Simulation summary

Compound & Symmetry & System & Functional & Result \\
\hline
tetragonal Ge1 S4 Si1 & No. 82 & ε_biax = -1% in the (100) plane & GGA-PBEsol & calculated band gap E_g 2.17 eV \\
cubic PbSn3Te4 (lead tin telluride) & No. 221 & Te diffusing interstitially, path: the easiest & r2SCAN+rVV10 on a learned potential's paths & migration barrier 0.03 eV \\
orthorhombic Mo3Mn8Si8 (molybdenum manganese silicide) & No. 62 & - & r²SCAN & nearest-neighbour bond length d(Mn–Si) 2.36 Å; nearest-neighbour Mn–Mn distance 2.41 Å; nearest-neighbour bond length d(Mo–Si) 2.48 Å \\
triclinic Ca2Mo3O8 (calcium molybdenum oxide) & No. 2 & - & r2SCAN+U & elastic stiffness C44 34.7 GPa; elastic stiffness C55 46.9 GPa; elastic stiffness C66 48.6 GPa; elastic stiffness C14 -4.2 GPa; elastic stiffness C15 -1.6 GPa; elastic stiffness C16 -17.1 GPa \\
Na2BaSi4 & Ima2 & - & r²SCAN & energy separation ΔE to the next valence band 0.18 eV \\
monoclinic C8H6Br2Cl2CuN4 & No. 14 & - & r2SCAN+rVV10 shifted to the HSE06 gap & index of refraction for 589 nm light polarized perpendicular to the bc-plane 1.77; c-axis refractive index at 589 nm 1.96; RI at 589 nm (along b) 2.05 \\
cubic Sr3AlO (strontium aluminum oxide) & No. 221 & - & LDA & enthalpy of formation -1.30 eV atom⁻¹ \\
cubic Fe-Mn-Al compound Fe2MnAl & No. 216 & - & r²SCAN & mean Bader charge on iron atoms -0.45 e; mean Bader charge on manganese atoms -0.21 e; mean Bader charge on aluminum atoms 1.12 e \\
Ba2LaSbO6 & R-3 & Sb vacancy & DD-RSH-CAM & (+3/+2) thermodynamic transition level above the valence band edge 2.37 eV; (+3/+2) thermodynamic transition level below the conduction band edge 4.87 eV; (+2/+1) thermodynamic transition level above the valence band edge 2.74 eV; (+2/+1) thermodynamic transition level below the conduction band edge 4.50 eV; (+1/-1) thermodynamic transition level above the valence band edge 3.02 eV; (+1/-1) thermodynamic transition level below the conduction band edge 4.22 eV \\
CaRh2B2 & Fddd & - & HSE06+SOC & undoped c-axis Seebeck coefficient at 300 K 27 μV K⁻¹; undoped c-axis Seebeck coefficient at 600 K 48 μV K⁻¹; undoped c-axis Seebeck coefficient at 900 K 62 μV K⁻¹ \\
La2ZnPdO6 & P21/c & Zn vacancy, in equilibrium with the phases into which the crystal would decompose & r2SCAN with HSE06 band edges & formation energy with the Fermi level at midgap 2.00 eV \\
trigonal La1 O6 Sb1 Ti1 & No. 163 & - & r²SCAN & CBM effective mass 1.70 mₑ \\
CaMgSn & Pnma & - & HSE06+SOC & undoped Seebeck coefficient at 300 K -34 μV K⁻¹; undoped Seebeck coefficient at 600 K -42 μV K⁻¹; undoped Seebeck coefficient at 900 K -44 μV K⁻¹ \\
monoclinic PtSnO4 (platinum tin oxide) & No. 10 & - & r²SCAN & mean atomic volume 12.8 Å3/atom \\
orthorhombic TlAgTe (thallium silver telluride) & No. 62 & Ag_Tl center, optimal growth conditions for forming the defect & r2SCAN+rVV10 with HSE06 band edges & formation energy with the Fermi level at midgap 0.63 eV \\
cubic Li-Hf-Pt-In compound LiHfPtIn & No. 216 & - & r²SCAN & nearest-neighbour bond length d(Hf–Pt) 2.80 Å; nearest-neighbour bond length d(Li–Hf) 2.80 Å; nearest-neighbour bond length d(Pt–In) 2.80 Å \\